Computed values

YAuAl2 (space group Cmcm, #63); DFT-r2SCAN; unscreened plasma energy of free electrons 3.63 eV; least unscreened plasma energy over polarisations 3.49 eV; lowest plasmon 14.42 eV; sunlight absorbed by an opaque piece 45 %; daylight through a 10 nm film 16 %; width of hyperbolic range 0.00 eV
MnRh4Ga3 (space group R-3m); DFT-r2SCAN; unscreened plasma energy of free electrons 4.21 eV; least unscreened plasma energy over polarisations 3.87 eV; lowest plasmon 19.56 eV; sunlight absorbed by an opaque piece 48 %; daylight through a 10 nm film 25 %; width of hyperbolic range 0.00 eV